DFT results

r2SCAN meta-GGA gives titanium trialuminide on alumina (remark: a learned potential made the glass; this method failed a lab check: effective work function on HfO₂) an effective work function of 3.787 eV. r2SCAN meta-GGA gives crystalline Nb3TaC4 on amorphous ZrO2 (remark: a learned potential made the glass; this method failed its lab check) an effective work function of 4.059 eV. r2SCAN meta-GGA gives CuNi on zirconia (remark: a learned potential made the glass; this method failed a lab check: effective work function on HfO₂) an effective work function of 4.288 eV. r2SCAN meta-GGA predicts that crystalline MoTiN₂ on zirconia, with 2 O/nm² at the interface (remark: a learned potential made the glass; this method failed its lab check) has an effective work function of 4.260 eV.